{"compound": "ScCuBaTe3", "space_group": "Cmcm, #63", "method": "r2SCAN+rVV10", "conventional cell volume (Z = 4) [Å³]": 695.0}
{"compound": "C14 Laves phase Fe2Ta", "method": "PET-OMATPES (a learned potential that was trained on r2SCAN), at its own relaxed structure and not DFT's", "conventional cell volume (12 atoms) [Å³]": 160.9}
{"compound": "Zn3Hg3Se2S2Te2", "space_group": "Cm, #8", "method": "PET-OMat-S (machine-learned potential)", "conventional cell volume (Z = 2) [Å³]": 667.1}
{"compound": "tantalum digermanide", "space_group": "P6222, #180", "method": "PET-OMat-S (machine-learned potential)", "conventional cell volume [Å³]": 148.2, "number of formula units Z": 3, "volume per atom [Å³]": 16.46}
{"compound": "AgYCl6", "space_group": "C2", "method": "r2SCAN+rVV10", "conventional cell volume [Å³]": 444.2, "number of formula units Z": 2, "volume per atom [Å³]": 27.76}
{"compound": "Y3GaO6", "space_group": "Cmc21", "method": "r²SCAN", "conventional cell volume [Å³]": 530.4, "number of formula units Z": 4, "volume per atom [Å³]": 13.26}
{"compound": "AlGa3Sb4", "space_group": "Cm, #8", "method": "LDA", "conventional cell volume [Å³]": 446.8, "number of atoms in the cell": 16}
{"compound": "SnPbMg2Se4", "space_group": "Pmm2, #25", "method": "PBEsol", "conventional cell volume (8 atoms) [Å³]": 193.2}
{"compound": "ZnMgSe2", "space_group": "R-3m, #166", "method": "SevenNet-l3i5 (machine-learned potential)", "conventional cell volume (hexagonal axes) [Å³]": 242.5, "number of formula units Z": 3, "volume per atom [Å³]": 20.21}
{"compound": "Rb6Po2S", "space_group": "P-3m1, #164", "method": "r²SCAN", "conventional cell volume (9 atoms) [Å³]": 447.6, "volume per atom [Å³]": 49.73}
{"compound": "GaAg2CaS4", "space_group": "I-42m, #121", "method": "PBEsol", "conventional cell volume [Å³]": 322.0, "number of atoms in the cell": 16}
{"compound": "CuCoTi2", "space_group": "Fm-3m, #225", "method": "r²SCAN", "conventional cell volume [Å³]": 222.4, "number of atoms in the cell": 16}
{"compound": "Ag8ScZr", "space_group": "P4/m, #83", "method": "PBEsol", "conventional cell volume (10 atoms) [Å³]": 172.6, "volume per atom [Å³]": 17.26}
{"compound": "GaAu3Mg4", "space_group": "R-3m, #166", "method": "PBEsol", "conventional cell volume (hexagonal axes, 24 atoms) [Å³]": 420.0}
{"compound": "YScPdAg", "space_group": "Amm2", "method": "PET-OMat-S (machine-learned potential)", "conventional cell volume [Å³]": 174.6, "number of atoms in the cell": 8}
{"compound": "MnTe2", "space_group": "Fd-3m", "method": "PBE", "conventional cell volume [Å³]": 1302, "number of formula units Z": 16}
{"compound": "LaAlS3", "space_group": "R-3c", "method": "r²SCAN", "conventional cell volume (hexagonal axes) [Å³]": 613.8, "number of atoms in the cell": 30}
{"compound": "Cr2Cu2PAs", "space_group": "P4mm, #99", "method": "PET-OMat-S (machine-learned potential)", "conventional cell volume [Å³]": 78.97, "number of formula units Z": 1}
{"compound": "LT-PtTiGe", "method": "LDA", "conventional cell volume [Å³]": 204.2, "number of atoms in the cell": 12}
{"compound": "barium iodate", "space_group": "Cc, #9", "method": "r2SCAN+rVV10", "conventional cell volume [Å³]": 644.0, "number of formula units Z": 4}
{"compound": "1T-titanium disulfide", "method": "vdW-DF3-opt1", "conventional cell volume (Z = 1) [Å³]": 55.07}
{"compound": "AlPt3Sc2", "space_group": "R-3m, #166", "method": "HSE06", "conventional cell volume (hexagonal axes) [Å³]": 303.4, "number of formula units Z": 3}
{"compound": "ZnHgSe2", "space_group": "R3m, #160", "method": "Stillinger-Weber (force field)", "conventional cell volume (hexagonal axes) [Å³]": 606.7, "number of atoms in the cell": 24, "volume per atom [Å³]": 25.28}
{"compound": "AlSc7N8", "space_group": "P4/mmm, #123", "method": "PET-OMAD-S (machine-learned potential)", "conventional cell volume [Å³]": 173.4, "number of formula units Z": 1}